Computed values

r2SCAN run on Cu2GeO3 (P-1) finished: unit-cell volume = 140.0 Å³, number of formula units Z = 2
HSE06 run on Ir3P2 (P-4m2) finished: unit-cell volume (5 atoms) = 70.85 Å³